- ferroelectric LiNbO₃: r2SCAN meta-GGA unit cell volume (hexagonal axes) 317.4 Å³, number of atoms in the cell 30
- MgAl2O4 spinel (space group Fd-3m): MACE-MPA-0 (a learned potential that was trained on PBE), at its own relaxed structure and not DFT's conventional cell volume 543.2 Å³, number of formula units Z 8, volume per atom 9.700 Å³
- PdRhTeO6 (space group P-31c): r2SCAN meta-GGA cell volume V 203.8 Å³, number of atoms in the cell 18
- In3AlSbP3 (space group Pmm2): HSE12+SOC unit cell volume 209.8 Å³, number of atoms in the cell 8
- Ac2MnN4 (space group P21/m): r2SCAN meta-GGA unit cell volume 234.1 Å³, number of atoms in the cell 14, volume per atom 16.72 Å³
- V₂TiReS₈ (vanadium titanium rhenium sulfide) (space group Amm2, #38): r2SCAN+D3(BJ) cell volume (48 atoms) 842.5 Å³
- brannerite-type CdV2O6 (space group C2/m): PET-OMat-S (machine-learned potential) conventional cell volume (Z = 2) 224.2 Å³
- Ag₂Tl₃MnF₉ (silver thallium manganese fluoride) (space group Pmc2₁, #26): PBE+U cell volume (Z = 2) 542.4 Å³, volume per atom 18.08 Å³
- CaNi2AlIn (space group I-4m2): BEEF-vdW unit cell volume 189.7 Å³, number of atoms in the cell 10
- MgZnF4 (space group I41/amd): PBE+D3 conventional cell volume (24 atoms) 251.9 Å³
- ZnAl₂GeN₄ (space group I4̄2m, #121): HSE06+D3 unit cell volume 169.6 Å³, number of formula units Z 2
- intermetallic Hf₃Ta₃ZrV₂ (space group R3, #146): r2SCAN meta-GGA volume of the unit cell (hexagonal axes) 510.6 Å³, number of formula units Z 3
- MgPbSn₂Te₄ (magnesium lead tin telluride) (space group Cmmm, #65): GGA-PBEsol unit-cell volume 485.4 Å³, number of atoms in the cell 16, volume per atom 30.34 Å³
- TaNb₃B₄ (tantalum niobium boride) (space group Pm3̄m, #221): SG4 conventional cell volume 95.39 Å³, number of formula units Z 1
- Cd (space group Fm-3m): GGA-PBE unit-cell volume (4 atoms) 91.91 Å³, volume per atom 22.98 Å³
- LiCuO₂ (lithium copper oxide) (space group Cmcm, #63): r2SCAN+U unit cell volume (Z = 4) 149.9 Å³